Simulation summary

## monoclinic GePdS3 (C2/m), Ge-site Sb (Sb_Ge), Δμ at the growth limit of lowest defect ΔHf
r2SCAN+rVV10 with HSE06 band edges results
ΔEf(q = +1) with the Fermi energy at the VBM: -0.04 eV
ΔEf(q = 0) with the Fermi energy at the VBM: 1.24 eV
ΔEf(q = -1) with the Fermi energy at the VBM: 2.95 eV

## TiB2(0001)/Ca2Pt3O8(0001)
r2SCAN+rVV10 results
minimum interfacial distance: 2.04 angstrom